First-principles data

compound & symmetry & system & functional & remark & result \\
\hline
UCu$_2$F$_6$ & P321 & - & r2SCAN meta-GGA & - & maximum local spin moment 1.842 μB \\
NaFeO3 & R-3c & on the lattice of NaRuO3 & HSE06 hybrid DFT & doubtful: the cell isn't fully relaxed & maximum local spin moment 4.119 μB \\
GaCo$_2$Fe & Fm$\bar{3}$m & - & r2SCAN meta-GGA & - & maximum local spin moment 2.962 μB \\
MnCa$_3$N$_3$ & Cmcm & - & MS1 & not the ground state & maximum local spin moment 1.696 μB \\
Mg2MnWO6 & P2_1/c & FM spin arrangement & GAM & - & maximum local spin moment 4.508 μB \\
Cr$_2$Sr$_2$O$_5$ & Pmmm & - & sX-LDA & - & maximum local spin moment 3.195 μB \\
β′-MoO3 & P21/c & In substituting for Mo (site 1 of 2), 1 in 8 & PBEsol+SOC & - & maximum local spin moment 0.559 μB; largest magnitude of the atomic orbital moment μ$_L$ 0.006 μB \\
PbMnBr4 & P2/m & - & r2SCAN+D3(BJ)+SOC & - & maximum local spin moment 4.532 μB; largest magnitude of the atomic orbital moment μ$_L$ 0.007 μB \\